Computed values

formula & symmetry & case & functional & result \\
\hline
ScSbSe$_3$ & P2$_1$/m, monoclinic & at 600 K & r2SCAN+rVV10 & cubic forces at classical thermal displacements percent of harmonic 27; four phonon percent of heat carrying phonons scattering 8; tunnelling percent of conductivity 8 \\
Sr2SeS & R-3m & at 300 K & r2SCAN+rVV10 & cubic forces at classical thermal displacements percent of harmonic 17; four phonon percent of heat carrying phonons scattering 10; tunnelling percent of conductivity 1 \\
Ca$_3$Ga$_2$P$_4$ & Pnnm, orthorhombic & at 600 K & r2SCAN meta-GGA & cubic forces at classical thermal displacements percent of harmonic 27; four phonon percent of heat carrying phonons scattering 14; tunnelling percent of conductivity 16 \\
K$_2$B$_{12}$H$_{12}$ & Fm$\bar{3}$, cubic & at 300 K & r2SCAN meta-GGA & cubic forces at classical thermal displacements percent of harmonic 16 \\
IrSbSe$_4$ & C2/m, monoclinic & at 300 K & r2SCAN+rVV10 & cubic forces at classical thermal displacements percent of harmonic 14; four phonon percent of heat carrying phonons scattering 5; tunnelling percent of conductivity 0.00 \\
KNaEuTaO$_5$ & P4/nmm, tetragonal & at 300 K & r2SCAN meta-GGA & cubic forces at classical thermal displacements percent of harmonic 16; four phonon percent of heat carrying phonons scattering 11; tunnelling percent of conductivity 10 \\
GaGeSb & P$\bar{3}$m1, trigonal & at 600 K & r2SCAN+rVV10 & cubic forces at classical thermal displacements percent of harmonic 24; four phonon percent of heat carrying phonons scattering 22; tunnelling percent of conductivity 1 \\
RbKZn$_2$Sb$_2$ & P$\bar{3}$m1, trigonal & at 300 K & r2SCAN+rVV10 & cubic forces at classical thermal displacements percent of harmonic 22; four phonon percent of heat carrying phonons scattering 17; tunnelling percent of conductivity 2 \\
Lu$_2$WO$_6$ & P2/c, monoclinic & at 600 K & r2SCAN meta-GGA & cubic forces at classical thermal displacements percent of harmonic 19; four phonon percent of heat carrying phonons scattering 9; tunnelling percent of conductivity 25 \\
hexagonal CuFeO$_2$ & - & at 600 K & r2SCAN+U & cubic forces at classical thermal displacements percent of harmonic 26; four phonon percent of heat carrying phonons scattering 22; tunnelling percent of conductivity 4 \\
Cs$_2$PbO$_2$ & P$\bar{1}$, triclinic & at 300 K & r2SCAN+rVV10 & cubic forces at classical thermal displacements percent of harmonic 25; four phonon percent of heat carrying phonons scattering 13; tunnelling percent of conductivity 24 \\
Na$_2$PtS$_2$ & Cmc2$_1$, orthorhombic & at 300 K & r2SCAN meta-GGA & cubic forces at classical thermal displacements percent of harmonic 21; four phonon percent of heat carrying phonons scattering 15; tunnelling percent of conductivity 6 \\
brookite TiO$_2$ & - & at 300 K & r2SCAN meta-GGA & cubic forces at classical thermal displacements percent of harmonic 13; four phonon percent of heat carrying phonons scattering 6; tunnelling percent of conductivity 18 \\
triclinic CuWO4 & P-1 & at 300 K & r2SCAN meta-GGA & cubic forces at classical thermal displacements percent of harmonic 14; four phonon percent of heat carrying phonons scattering 12; tunnelling percent of conductivity 4 \\
NdPO$_4$ & P6$_2$22, hexagonal & at 600 K & r2SCAN meta-GGA & cubic forces at classical thermal displacements percent of harmonic 18; four phonon percent of heat carrying phonons scattering 14; tunnelling percent of conductivity 14 \\
AgScSi$_2$O$_6$ & C2/c, monoclinic & at 300 K & r2SCAN meta-GGA & cubic forces at classical thermal displacements percent of harmonic 14; four phonon percent of heat carrying phonons scattering 17; tunnelling percent of conductivity 16 \\
Mg$_3$MoN$_4$ & C2/m, monoclinic & at 600 K & r2SCAN meta-GGA & cubic forces at classical thermal displacements percent of harmonic 20; four phonon percent of heat carrying phonons scattering 9; tunnelling percent of conductivity 9 \\
Ag$_2$FeSnSe$_4$ & Pmn2$_1$, orthorhombic & at 300 K & r2SCAN+rVV10 & cubic forces at classical thermal displacements percent of harmonic 25; four phonon percent of heat carrying phonons scattering 28; tunnelling percent of conductivity 17 \\
δ-SrSiO$_3$ & - & at 600 K & r2SCAN meta-GGA & cubic forces at classical thermal displacements percent of harmonic 20; four phonon percent of heat carrying phonons scattering 12; tunnelling percent of conductivity 32 \\
MnGa$_2$TeSe$_3$ & P1, triclinic & at 600 K & r2SCAN+rVV10 & cubic forces at classical thermal displacements percent of harmonic 27; four phonon percent of heat carrying phonons scattering 16; tunnelling percent of conductivity 4 \\
C40 TaSi2 & P6222 & at 600 K & r2SCAN meta-GGA & cubic forces at classical thermal displacements percent of harmonic 18; four phonon percent of heat carrying phonons scattering 4; tunnelling percent of conductivity 2 \\
brannerite-type MgV$_2$O$_6$ & C2/m, monoclinic & at 300 K & r2SCAN+rVV10 & cubic forces at classical thermal displacements percent of harmonic 15; four phonon percent of heat carrying phonons scattering 11; tunnelling percent of conductivity 5 \\
pyrophanite (MnTiO$_3$) & - & at 600 K & r2SCAN+U & cubic forces at classical thermal displacements percent of harmonic 21; four phonon percent of heat carrying phonons scattering 12; tunnelling percent of conductivity 18 \\
ThRhSb & F$\bar{4}$3m, cubic & at 600 K & r2SCAN+rVV10 & cubic forces at classical thermal displacements percent of harmonic 20; four phonon percent of heat carrying phonons scattering 18; tunnelling percent of conductivity 6 \\